DFT results

HgMg₄O₅ [I4/m, No. 87]; PBEsol; volume of the unit cell: 210.3 Å³; number of formula units Z: 2
CrAlLi₂O₄ [Pc, No. 7]; r2SCAN+U; volume of the unit cell (16 atoms): 136.2 Å³; volume per atom: 8.510 Å³
ZnSn₃S₄ [R3̄m, No. 166]; PBEsol; volume of the unit cell (hexagonal axes): 518.4 Å³; number of atoms in the cell: 24; volume per atom: 21.60 Å³
Cu₄AgNi₃ [Pmm2, No. 25]; PBEsol; volume of the unit cell (8 atoms): 92.90 Å³; volume per atom: 11.61 Å³
PbRh₃Ge₂ [P6/mmm, No. 191]; r2SCAN; volume of the unit cell (Z = 1): 105.4 Å³
Hf₃Sr₂₄SiO₃₂ [Pm3̄m, No. 221]; r2SCAN; volume of the unit cell (Z = 1): 1025 Å³
CoLaC₂ [Cc, No. 9]; r2SCAN; volume of the unit cell: 216.0 Å³; number of formula units Z: 4
cotunnite-type PbBr₂ [Pnma, No. 62]; B3LYP; volume of the unit cell (12 atoms): 732.4 Å³
Ag16Cd7SnSi8S32 [Cm]; HSEsol; volume of the unit cell: 2788 Å³; number of atoms in the cell: 128; volume per atom: 21.78 Å³
PbH2CdO2Cl2 [P3m1]; TPSS; volume of the unit cell (8 atoms): 136.1 Å³
RhNb₃ [Cmcm, No. 63]; r2SCAN+SOC; volume of the unit cell: 268.3 Å³; number of atoms in the cell: 16
La3Te4 [I-43d]; PBEsol; volume of the unit cell: 863.8 Å³; number of atoms in the cell: 28; volume per atom: 30.85 Å³
LaSi₃As₅ [Cmcm, No. 63]; r2SCAN+rVV10; volume of the unit cell: 839.5 Å³; number of atoms in the cell: 36
Cu₃Co₂Ti₃ [P6̄2m, No. 189]; HSE06; volume of the unit cell (8 atoms): 106.3 Å³
NbRbCsI₆ [F4̄3m, No. 216]; r2SCAN; volume of the unit cell: 1553 Å³; number of atoms in the cell: 36
AlZr₄Hf [Amm2, No. 38]; PBEsol; volume of the unit cell (12 atoms): 253.7 Å³
K2TlCrBr6 [P21/c]; r2SCAN+U+rVV10; volume of the unit cell (20 atoms): 634.2 Å³
Hg3Zn3Se4Te2 [Cm]; Stillinger-Weber (force field); volume of the unit cell (24 atoms): 653.4 Å³
pyrite-type PtP₂ [Pa3̄, No. 205]; HSE06+D3; volume of the unit cell (Z = 4): 178.7 Å³
SnHfP₂Cl₂ [Pm, No. 6]; PBE+D3(BJ); volume of the unit cell (6 atoms): 131.0 Å³
Ti₄Co₃CaO₁₂ [R3, No. 146]; r2SCAN+U; volume of the unit cell (hexagonal axes, Z = 3): 618.6 Å³; volume per atom: 10.31 Å³
TaSi₂ [Fddd, No. 70]; r2SCAN; volume of the unit cell: 349.2 Å³; number of atoms in the cell: 24
MgTe [Fm-3m]; AM05; volume of the unit cell: 207.3 Å³; number of formula units Z: 4
Mn2ZnAl [P4/mmm]; r2SCAN; volume of the unit cell (Z = 1): 56.44 Å³; volume per atom: 14.11 Å³